Simulation summary

DFT-HSE06 gives the Re_W–H_i pair in tungstenite (tungsten(IV) sulfide) (No. 194) (remark: the donor level of Re_W is probably too deep) an E_bind for p-type limit, EF = Ev (positive = bound) of -0.42 eV, an E_bind for n-type limit, EF = Ec (positive = bound) of 0.82 eV and an E_bind for neutral defects (positive = bound) of 1.19 eV.

DFT-r2SCAN predicts that the Al_Ti–Mg_Ti pair in rutile (titanium(IV) oxide) (remark: sensitive to the host's soft mode) has an E_bind for (Al_Ti–Mg_Ti) (q = -3) formed from Al_Ti (q = -1) + Mg_Ti (q = -2) (positive = bound) of 0.07 eV.

DFT-HSE06 predicts that the Y_Hf–Cu_i pair in monoclinic hafnium(IV) oxide has an E_bind for (Y_Hf–Cu_i) (q = +2) formed from Y_Hf (q = -1) + Cu_i (q = +3) (positive = bound) of 0.90 eV, an E_bind for (Y_Hf–Cu_i) (q = +1) formed from Y_Hf (q = -1) + Cu_i (q = +2) (positive = bound) of 0.62 eV, an E_bind for (Y_Hf–Cu_i) (q = 0) formed from Y_Hf (q = -1) + Cu_i (q = +1) (positive = bound) of 0.34 eV and an E_bind for (Y_Hf–Cu_i) (q = -2) formed from Y_Hf (q = -1) + Cu_i (q = -1) (positive = bound) of 0.00 eV.

PBE0 predicts that the Al_Si–F_i pair in quartz (silicon(IV) oxide) (No. 154) (remark: Al_Si–F_i can rearrange into a lower defect; F_i(+1) can rearrange into a lower defect; F_i can rearrange into a lower defect) has an E_bind for (Al_Si–F_i) (q = +1) formed from Al_Si (q = 0) + F_i (q = +1) (positive = bound) of 0.75 eV.

DFT-HSE06 gives the Ga_Zr–Mg_Zr pair in monoclinic zirconium(IV) oxide (remark: the host may rearrange around Ga_Zr–Mg_Zr(-1)) an E_bind for (Ga_Zr–Mg_Zr) (q = -1) formed from Ga_Zr (q = -1) + Mg_Zr (q = 0) (positive = bound) of 0.87 eV.

DFT-HSE06 gives Sc on Ga's site next to interstitial N in wurtzite GaN (P63mc) an E_bind for (Sc_Ga–N_i) (q = +2) formed from Sc_Ga (q = 0) + N_i (q = +2) (positive = bound) of 0.34 eV, an E_bind for (Sc_Ga–N_i) (q = +1) formed from Sc_Ga (q = 0) + N_i (q = +1) (positive = bound) of 0.16 eV, an E_bind for (Sc_Ga–N_i) (q = 0) formed from Sc_Ga (q = 0) + N_i (q = 0) (positive = bound) of 0.77 eV and an E_bind for (Sc_Ga–N_i) (q = -1) formed from Sc_Ga (q = 0) + N_i (q = -1) (positive = bound) of 0.97 eV.

PBE0 gives the Mg_B–v_B pair in h-boron nitride (No. 194) (remark: Mg_B–v_B(-3) may not be converged; Mg_B–v_B can rearrange into a lower defect; v_B can rearrange into a lower defect) an E_bind for (Mg_B–v_B) (q = -3) formed from Mg_B (q = -1) + v_B (q = -2) (positive = bound) of 0.86 eV.

DFT-r2SCAN predicts that the C_Si–P_Si pair in beta-trisilicon tetranitride (No. 176) has an E_bind for (C_Si–P_Si) (q = +1) formed from C_Si (q = 0) + P_Si (q = +1) (positive = bound) of 0.43 eV, an E_bind for (C_Si–P_Si) (q = 0) formed from C_Si (q = -1) + P_Si (q = +1) (positive = bound) of 1.58 eV, an E_bind for (C_Si–P_Si) (q = -1) formed from C_Si (q = 0) + P_Si (q = -1) (positive = bound) of 1.46 eV and an E_bind for (C_Si–P_Si) (q = -3) formed from C_Si (q = -2) + P_Si (q = -1) (positive = bound) of 0.88 eV.

DFT-HSE06 gives the v_Zn–H_i pair in zinc telluride (remark: v_Zn–H_i(-3) is lower with its parts further apart) an E_bind for n-type limit, EF = Ec (positive = bound) of -0.65 eV.

DFT-r2SCAN gives the F_O–v_O pair in hafnon (hafnium(IV) silicate) (remark: the host may rearrange around F_O(-1)) an E_bind for (F_O–v_O) (q = -1) formed from F_O (q = -1) + v_O (q = 0) (positive = bound) of 0.26 eV, an E_bind for (F_O–v_O) (q = -2) formed from F_O (q = -1) + v_O (q = -1) (positive = bound) of 0.45 eV and an E_bind for (F_O–v_O) (q = -3) formed from F_O (q = -1) + v_O (q = -2) (positive = bound) of 0.06 eV.

PBE0 predicts that interstitial O next to interstitial O in HfZrO4 (Pc) (an ordered alloy) (remark: O_i–O_i(-4) may not be converged) has an E_bind for (O_i–O_i) (q = -4) formed from O_i (q = -2) + O_i (q = -2) (positive = bound) of 0.63 eV.

DFT-HSE06 predicts that the Hf_In–Li_Zn pair in indium gallium zinc oxide (No. 10) (an ordered alloy) has an E_bind for (Hf_In–Li_Zn) (q = +2) formed from Hf_In (q = +1) + Li_Zn (q = +1) (positive = bound) of -0.04 eV, an E_bind for (Hf_In–Li_Zn) (q = +1) formed from Hf_In (q = +1) + Li_Zn (q = 0) (positive = bound) of 0.11 eV and an E_bind for (Hf_In–Li_Zn) (q = 0) formed from Hf_In (q = +1) + Li_Zn (q = -1) (positive = bound) of 0.48 eV.

DFT-r2SCAN predicts that the N_O–H_i pair in A-type lanthanum sesquioxide (remark: the host may rearrange around N_O–H_i(+6); N_O–H_i(+6) may not be converged; the host may rearrange around N_O(+5); N_O(+5) may not be converged) has an E_bind for (N_O–H_i) (q = +6) formed from N_O (q = +5) + H_i (q = +1) (positive = bound) of -0.41 eV.

DFT-HSE06 predicts that the v_Si–H_i pair in elemental silicon (remark: the host may rearrange around v_Si(-2)) has an E_bind for n-type limit, EF = Ec (positive = bound) of 1.85 eV.

DFT-HSE06 gives the O_P–Si_Ga pair in gallium monophosphide (remark: O_P–Si_Ga(-2) has rearranged away from the named sites) an E_bind for n-type limit, EF = Ec (positive = bound) of 1.58 eV.

DFT-r2SCAN predicts that the Na_Ca–v_Ca pair in fluorite calcium difluoride (remark: the host may rearrange around Na_Ca–v_Ca(-1); the host may rearrange around v_Ca(0)) has an E_bind for (Na_Ca–v_Ca) (q = -1) formed from Na_Ca (q = -1) + v_Ca (q = 0) (positive = bound) of 0.66 eV.

DFT-HSE06 predicts that In on Ge's site next to Sb on Ge's site in diamond-cubic Ge (Fd-3m) has an E_bind for (In_Ge–Sb_Ge) (q = 0) formed from In_Ge (q = -1) + Sb_Ge (q = +1) (positive = bound) of 0.43 eV.

DFT-r2SCAN predicts that the Be_Ga–C_O pair in beta-gallium sesquioxide (No. 12) has an E_bind for (Be_Ga–C_O) (q = +3) formed from Be_Ga (q = -1) + C_O (q = +4) (positive = bound) of 2.35 eV, an E_bind for (Be_Ga–C_O) (q = -1) formed from Be_Ga (q = -1) + C_O (q = 0) (positive = bound) of -0.74 eV and an E_bind for (Be_Ga–C_O) (q = -2) formed from Be_Ga (q = -1) + C_O (q = -1) (positive = bound) of -1.24 eV.

DFT-r2SCAN predicts that the Mo_W–H_i pair in 2H-tungsten(IV) selenide has an E_bind for (Mo_W–H_i) (q = +1) formed from Mo_W (q = 0) + H_i (q = +1) (positive = bound) of 0.00 eV and an E_bind for (Mo_W–H_i) (q = 0) formed from Mo_W (q = 0) + H_i (q = 0) (positive = bound) of 0.18 eV.

DFT-HSE06 gives the Sn_In–v_In pair in bixbyite diindium trioxide an E_bind for n-type limit, EF = Ec (positive = bound) of 1.21 eV and an E_bind for neutral defects (positive = bound) of 1.14 eV.

DFT-r2SCAN gives the Si_As–v_Ga pair in gallium monoarsenide (remark: Si_As–v_Ga can rearrange into a lower defect; v_Ga can rearrange into a lower defect) an E_bind for (Si_As–v_Ga) (q = -2) formed from Si_As (q = -1) + v_Ga (q = -1) (positive = bound) of 0.18 eV and an E_bind for (Si_As–v_Ga) (q = -3) formed from Si_As (q = -1) + v_Ga (q = -2) (positive = bound) of -0.35 eV.

DFT-r2SCAN predicts that the N_O–Si_Al pair in rhombohedral perovskite lanthanum aluminium oxide (remark: N_O–Si_Al(+5) may not be converged) has an E_bind for (N_O–Si_Al) (q = +5) formed from N_O (q = +4) + Si_Al (q = +1) (positive = bound) of -0.52 eV.

DFT-r2SCAN predicts that the F_O–Y_Zr pair in zirconium(IV) silicate (No. 141) has an E_bind for (F_O–Y_Zr) (q = 0) formed from F_O (q = +1) + Y_Zr (q = -1) (positive = bound) of 0.56 eV.

DFT-HSE06 gives the S_O–v_Zn pair in zinc monoxide (remark: S_O–v_Zn can rearrange into a lower defect) an E_bind for EF = Ev + Eg/2 (positive = bound) of 1.53 eV, an E_bind for n-type limit, EF = Ec (positive = bound) of 0.69 eV and an E_bind for neutral defects (positive = bound) of 2.22 eV.